With r2SCAN+rVV10, we obtain for Ba3 S6 Zr2 [R-3c] a main component Vzz of the EFG tensor at Ba of 4.77 ×10²¹ V/m², an EFG asymmetry parameter η at the Ba site of 0.01, a magnitude of CQ(Ba) of 27.2 MHz, a highest-frequency Ba NQR line of 13.6 MHz, a main component Vzz of the EFG tensor at S of -1.99 ×10²¹ V/m² and an EFG asymmetry parameter η at the S site of 0.54.